Calculated properties

DFT-r2SCAN predicts that Zn$_3$Zr$_3$N (Fd-3m) has a shear modulus μ of 87 GPa and a Young's modulus of 215 GPa. DFT-HSE06 gives Co$_2$Ca$_3$H$_{12}$ (P-3m1) a computed min. direct gap of 4.59 eV and a computed SOC-corrected band gap of 4.24 eV. r2SCAN+rVV10 gives Fm-3m Ag(100) on Pm-3m VIr3(100) a separation work of 3.44 J m⁻², a shortest distance across the interface of 2.67 Å and a contact potential difference Φ(Ag) − Φ(VIr$_3$) of -0.968 eV. DFT-HSE06 gives PtCdF$_6$ (P-31c) (with the lattice vectors of ZnPtF$_6$) (remark: doubtful) a hole effective mass (harmonic mean over directions) of 3.534 m_e. DFT-r2SCAN gives a (001) slab of AuNb$_3$ (P4/nmm) a r2SCAN E$_{ads}$(H$_2$O, molecular) of -0.31 eV. DFT-HSE06 gives Ag$_2$Cs$_2$SeTe (P-6m2) a volume per atom of 35.7 A^3/atom. DFT-r2SCAN gives SnIr$_2$Ti$_2$ (P4/mbm) a lightness (L*) of 81, an a* coordinate in CIELAB color space of -3, a yellowness (b*) of 0.00 and a C* value in CIELAB color space of 3. r2SCAN shifted to the HSE06 gap predicts that CaZrF6 (Cmme) has a lowest photon energy with direct absorption coefficient α$_{dir}$ ≥ 1 μm⁻¹ of 8.80 eV, a computed absorption onset relative to the band gap of 0.16 eV, a lowest photon energy with direct absorption coefficient α$_{dir}$ ≥ 10 μm⁻¹ of 8.98 eV, a 589 nm absorption coefficient due to k-conserving transitions of 0.00 per μm and an ideal solar conversion efficiency of a 0.5 micron thick PV cell without phonon-assisted absorption of 0.0 %. DFT-r2SCAN gives B2 HfNi (Pm-3m) a C44 of 44.43 GPa, a VRH Poisson's ratio of 0.380, an isotropic aggregate V$_P$ of 4.189 km/s, a v$_t$ (polycrystal) of 1.844 km/s and a θ$_D$ from the mean sound velocity of 247.0 K. DFT-r2SCAN gives Ta$_4$Zr$_2$C$_5$Si (Pm) a unit cell dimension a of 5.619 Å, a unit-cell parameter b of 3.211 Å and a length of lattice vector c of 8.643 Å. r2SCAN+rVV10 predicts that CoCa$_2$Si (R3m) has an orbital-resolved DOS at E$_F$ for Ca 3d (eV⁻¹ per Ca atom) of 0.38, an orbital-resolved DOS at E$_F$ for Co 3d (eV⁻¹ per Co atom) of 1.14 and an orbital-resolved DOS at E$_F$ for Si 3p (eV⁻¹ per Si atom) of 0.63. DFT-HSE06 predicts that Pb3Zr2TiO9 (P3m1) has a computed min. direct gap of 4.01 eV, a computed SOC-corrected band gap of 3.75 eV and a computed minimum direct band gap with spin-orbit coupling of 3.75 eV. DFT-r2SCAN predicts that Ga$_9$Rh$_2$ (P2$_1$/c) has an E$_{form}$ of -0.33 eV atom⁻¹. r2SCAN+U predicts that a (01-1-2) slab of Cr$_8$ScY$_7$Te$_8$O$_{48}$ (P-1) (remark: may be polar) has a surface energy per unit area of 1.33 J m⁻². HLE17 gives Cr$_2$Ti$_3$ (I4/mmm) a DOS within ~0.2 eV of E$_F$ of 1.714 states/eV per atom. DFT-HSE06 predicts that PtCoO$_4$ (P2$_1$/c) has a size of the largest magnetic moment inside any platinum atomic sphere of 0.27 μB and a size of the largest magnetic moment inside any oxygen atomic sphere of 0.18 μB.